According to r²SCAN, Nb4O5N3 (#8) has a magnetic moment of 0.00 μB per formula unit.
According to r²SCAN, ZrMnGe (#62) has a total spin moment of 0.00 μB per formula unit.
According to r²SCAN, Ag(BF4)F (C2/c) has a net magnetic moment of 0.00 μB/formula unit.
At the r²SCAN level, Tl2SnS3 (P21/m) shows a total magnetic moment per formula unit of 0.00 μB.
According to r2SCAN+rVV10, Ba2NiRh (R3m) has a magnetic moment of 0.65 μB per formula unit.
At the r²SCAN level, HfZrRuCo (#216) (remark: another spin order may be lower) shows a total magnetic moment of 1.08 μB per formula unit.
According to r2SCAN+rVV10, Ba4AuS3 (#47) has a total magnetic moment of 0.36 μB per formula unit.
According to r²SCAN, TiIrBe2 (Fm-3m) has a net magnetic moment per formula unit of 0.00 μB.
At the r²SCAN level, YCoNi4 (#65) shows a net moment of 3.32 μB/formula unit.
At the vdW-DF-cx level, MnReRh4Al6 (#139) (remark: another spin order may be lower) shows a total magnetic moment per formula unit of 2.96 μB.
At the PBE level, PrCo6B3 (#155) (remark: 4f moments left out) shows a total spin moment of 1.22 μB per formula unit.
According to r2SCAN+D4, SiAs2Te4 (#166) has a total magnetic moment of 0.00 μB/formula unit.
At the r2SCAN+rVV10 level, Si2TeS (#9) shows a magnetic moment of 0.00 μB per formula unit.
According to r²SCAN, Fe2B3 (#63) (remark: other calculations of this phase find no net moment) has a total spin moment of 4.08 μB per formula unit.
At the r²SCAN level, Li5AlO4 (pentalithium aluminate) (#17) shows a magnetic moment of 0.00 μB per formula unit.
According to r²SCAN, Y12Ni6Ge (Im-3) has a magnetic moment per formula unit of 1.54 μB.